First-principles data

Ba₂CeRuO₆ (#225) by r²SCAN => mean Ba Bader volume 22.9 Å³, mean Ce Bader volume 14.9 Å³, mean Ru Bader volume 10.4 Å³, mean O Bader volume 13.1 Å³
IrAuSb₄ (#14) by r²SCAN => mean Ir Bader volume 22.3 Å³, mean Au Bader volume 23.9 Å³, mean Sb Bader volume 23.7 Å³
NbMn2 (Fd-3m) by r²SCAN => mean Nb Bader volume 16.4 Å³, mean Mn Bader volume 13.8 Å³
CuScSnS₃ (#36) by r²SCAN => mean Cu Bader volume 12.6 Å³, mean Sc Bader volume 10.2 Å³, mean Sn Bader volume 23.1 Å³, mean S Bader volume 25.5 Å³
La₆NiAs₂ (#189) by r²SCAN+rVV10 => mean La Bader volume 26.6 Å³, mean Ni Bader volume 24.5 Å³, mean As Bader volume 31.5 Å³
MgHgSn₂As₄ (#82) by r²SCAN+rVV10 => mean Mg Bader volume 7.3 Å³, mean Hg Bader volume 28.2 Å³, mean Sn Bader volume 25.1 Å³, mean As Bader volume 34.0 Å³
Ba₃Ga₂Al₃ (#194) by r²SCAN => mean Ba Bader volume 29.3 Å³, mean Ga Bader volume 35.0 Å³, mean Al Bader volume 22.5 Å³
Ba₂Mg₂Ag (#15) by r²SCAN => mean Ba Bader volume 35.8 Å³, mean Mg Bader volume 27.4 Å³, mean Ag Bader volume 50.7 Å³
Ra2EuUO6 (P21/c) by r²SCAN => mean Ra Bader volume 27.4 Å³, mean Eu Bader volume 15.7 Å³, mean U Bader volume 14.6 Å³, mean O Bader volume 15.1 Å³
ZrTaMoIr (#216) by r²SCAN => mean Zr Bader volume 12.3 Å³, mean Ta Bader volume 14.7 Å³, mean Mo Bader volume 18.1 Å³, mean Ir Bader volume 22.9 Å³
zinc-blende InBi by r²SCAN+rVV10 => mean In Bader volume 30.5 Å³, mean Bi Bader volume 45.1 Å³
CaRhIrSn₂ (#129) by r²SCAN => mean Ca Bader volume 14.5 Å³, mean Rh Bader volume 22.7 Å³, mean Ir Bader volume 28.6 Å³, mean Sn Bader volume 20.8 Å³
Ni2PdPt9 (P4/mmm) by r²SCAN => mean Ni Bader volume 9.9 Å³, mean Pd Bader volume 13.5 Å³, mean Pt Bader volume 15.8 Å³
Na₂CeCl₆ (#148) by r²SCAN+rVV10 => mean Na Bader volume 9.2 Å³, mean Ce Bader volume 17.6 Å³, mean Cl Bader volume 34.4 Å³
Ni₂VTeSe₂ (#11) by r²SCAN+rVV10 => mean Ni Bader volume 12.1 Å³, mean V Bader volume 10.0 Å³, mean Te Bader volume 30.7 Å³, mean Se Bader volume 26.1 Å³
Ti₂AuIn (#123) by r²SCAN => mean Ti Bader volume 12.4 Å³, mean Au Bader volume 25.8 Å³, mean In Bader volume 21.1 Å³
Na2SrCeTe4 (P2/m) by r²SCAN+rVV10 => mean Na Bader volume 10.4 Å³, mean Sr Bader volume 20.0 Å³, mean Ce Bader volume 21.6 Å³, mean Te Bader volume 51.3 Å³
Hf₆C₄As (#63) by r²SCAN => mean Hf Bader volume 12.9 Å³, mean C Bader volume 14.3 Å³, mean As Bader volume 24.1 Å³
SrMgPd₂Al (#119) by r²SCAN => mean Sr Bader volume 19.2 Å³, mean Mg Bader volume 6.6 Å³, mean Pd Bader volume 33.1 Å³, mean Al Bader volume 12.9 Å³
Tl₂Cd₃PuF₁₂ (#166) by r²SCAN+U => mean Tl Bader volume 35.4 Å³, mean Cd Bader volume 14.8 Å³, mean Pu Bader volume 16.7 Å³, mean F Bader volume 16.7 Å³
C8H8DyNO9 (P-1) by r²SCAN+rVV10 => mean N Bader volume 13.4 Å³, mean H Bader volume 3.6 Å³, mean Dy Bader volume 12.8 Å³, mean C Bader volume 7.8 Å³, mean O Bader volume 16.2 Å³
Ce₃Os (#62) by r²SCAN => mean Ce Bader volume 27.6 Å³, mean Os Bader volume 30.4 Å³
Sm₂Al₃Ge₄ (#64) by r²SCAN => mean Sm Bader volume 18.9 Å³, mean Al Bader volume 9.8 Å³, mean Ge Bader volume 27.5 Å³
Au₂PdAl (#123) by r²SCAN => mean Au Bader volume 19.5 Å³, mean Pd Bader volume 16.7 Å³, mean Al Bader volume 7.9 Å³